First-principles data

* ruthenium hafnium silicide Ru2HfSi (space group Fm-3m), mobile holes (h⁺): HSE06 + spin-orbit coupling peak thermoelectric power factor per relaxation time at 300 K 4.4 ×10¹⁰ W/(m K² s), peak thermoelectric power factor per relaxation time at 600 K 14 ×10¹⁰ W/(m K² s), peak thermoelectric power factor per relaxation time at 900 K 26 ×10¹⁰ W/(m K² s)